First-principles data

Task: estimate the r2SCAN meta-GGA result for SnCoY (Pnma, No. 62).
Answer: spontaneous magnetization 0.00 T, magnitude of the spin polarisation P at the Fermi energy 0.00 % and energy change from FM to the most stable non-FM ordering -55 meV per magnetic atom